Calculated properties

When Sn2SiSe6 in C2/c is calculated with r2SCAN+rVV10, the computed band gap is 1.48 eV.

When Pu3CoRb2O12 in P-1 is calculated with r2SCAN+U, the computed band gap is 1.18 eV.

We ran r2SCAN on Al2GaAu3 in P21/m and found that its computed band gap is 0.00 eV.

We ran HSE06 on Ga2TlF9 in P321 and found that its computed band gap is 5.32 eV.